Within r²SCAN, BaZn2O3 (space group Immm, #71) is found to have a volume of 13 Å³ per atom.
BaMg2Ga2N4 (space group Cm) was studied in r²SCAN, where its energy above hull equals 0.0 meV/atom, its cohesive energy equals 4.16 eV/atom and its density equals 5.27 g/cm³.
Within r2SCAN+U, Mn3In2Sb3O14 (space group C2/m, #12) is found to have a magnetisation of 0.18 T.
Within r²SCAN, Zr3Ge (space group I-4, #82) is found to have a shear modulus of 57.8 GPa, a Young's modulus of 148 GPa, a Poisson ratio of 0.28, a density of 6.79 g/cm³, a hydrostatic bulk modulus of 114 GPa and a universal anisotropy index of 0.05.